When K5NpO5 (C2) is calculated with r²SCAN, the E_form is -2.12 eV atom⁻¹.
In experiments on InTe (I4/mcm), the formation enthalpy is -17.2 kcal/mol (298 K). We ran r2SCAN+D3(BJ) on InTe (P-6m2) and found that its E_form is -0.45 eV atom⁻¹.
When AgSe3SrY (Cmcm) is calculated with SevenNet-0 (machine-learned potential), the E_form is -1.53 eV atom⁻¹.
When Bi4SbY5 (Immm) is calculated with PBEsol, the E_form is -1.01 eV atom⁻¹.
We ran LDA on SrNbO3 (R-3c) and found that its E_form is -3.23 eV atom⁻¹.
We ran r2SCAN+U on CrInO4 (Cmcm) and found that its E_form is -1.78 eV atom⁻¹.
In experiments on OsSi (P213), the formation enthalpy is -65.2 kJ/mol (298 K). When FeSi-type OsSi (P213) is calculated with PET-MAD (a learned potential that was trained on r2SCAN), at its own relaxed structure and not DFT's, the E_form is -0.36 eV atom⁻¹.
We ran r²SCAN on La6P4SeTe (C2/m) and found that its E_form is -1.95 eV atom⁻¹.
When Ni4AlS4 (P-43m) is calculated with r²SCAN, the E_form is -0.47 eV atom⁻¹.
We ran r²SCAN on AlHfSc (P63/mmc) and found that its E_form is -0.27 eV atom⁻¹.
We ran r2SCAN+rVV10 on IrNi3Cu2 (P-3m1) and found that its E_form is 0.06 eV atom⁻¹.
When S3Sr2Y (Fddd) is calculated with r2SCAN+rVV10, the E_form is -2.39 eV atom⁻¹.